DFT results

compound & functional & remark & result \\
\hline
P42/mnm IrO2(100) on R3m BaTiO3(11-20), fit 2 & r2SCAN+rVV10 with HSE06 band edges & this method failed a lab check: a barrier's change between two metals on one substrate & Schottky barrier height for electrons 1.23 eV; Schottky barrier height for holes 2.44 eV \\
I4/m Nb5Se4(110) on P2/c GdTaO4(11-1) & r2SCAN+rVV10 with HSE06 band edges & this method failed a lab check: a barrier's change between two metals on one substrate; 4f levels left out & Schottky barrier height for electrons 1.43 eV; Schottky barrier height for holes 4.18 eV \\
GdB6/AlGaSb2 (110) interface & r2SCAN with HSE06 band edges & this method failed its lab check; 4f levels left out & Schottky barrier height for electrons 0.47 eV; Schottky barrier height for holes 0.38 eV \\
fcc Co (100) contact to Zr3GeO8 (001) & r2SCAN+rVV10 with HSE06 band edges & this method failed a lab check: a barrier's change between two metals on one substrate & Schottky barrier height for electrons 1.30 eV; Schottky barrier height for holes 4.42 eV \\
ScSi (111) contact to Cu2ZnGeS4 (001) & r2SCAN+rVV10 with HSE06 band edges & this method failed a lab check: a barrier's change between two metals on one substrate & Schottky barrier height for electrons 0.538 eV; Schottky barrier height for holes 1.12 eV \\
P6/mmm ThNi2(10-11) on I4/mmm Sr2ZnN2(110) & r2SCAN+rVV10 with HSE06 band edges & this method failed a lab check: a barrier's change between two metals on one substrate & Schottky barrier height for electrons -0.01 eV; Schottky barrier height for holes 1.63 eV \\
Rh/InAs (001) interface & r2SCAN with HSE06 band edges & this method failed a lab check: a barrier's change between two contacts on one III–V crystal; this method failed a lab check: a barrier's change between two nitrides or other such compounds on Si or Ge & Schottky barrier height for electrons -0.30 eV; Schottky barrier height for holes 0.55 eV \\
CuTe (001) contact to Cu2HgSiSe4 (010) & r2SCAN+rVV10 with HSE06 band edges & this method failed a lab check: a barrier's change between two metals on one substrate & Schottky barrier height for electrons 0.43 eV; Schottky barrier height for holes 0.61 eV \\
TiAl/GaP (110) interface & r2SCAN with HSE06 band edges & this method failed a lab check: a barrier's change between two contacts on one III–V crystal; this method failed a lab check: a barrier's change between two nitrides or other such compounds on Si or Ge & Schottky barrier height for electrons 0.883 eV; Schottky barrier height for holes 1.35 eV \\
Ga on Ge(111) & r2SCAN with HSE06 band edges & - & Schottky barrier height for electrons 0.70 eV; Schottky barrier height for holes -0.05 eV \\
Mo (100) contact to GdInO3 (10-10) & r2SCAN+rVV10 with HSE06 band edges & this method failed a lab check: a barrier's change between two metals on one substrate; 4f levels left out & Schottky barrier height for electrons 0.04 eV; Schottky barrier height for holes 3.50 eV \\
a-Sc0.6Nb0.4O1.38N0.35 in contact with GaN & r2SCAN with hybrid band edges & a learned potential made the glass; this method failed a lab check: barrier for electrons & conduction band offset ΔEc (positive if lower in the semiconductor) 0.932 eV \\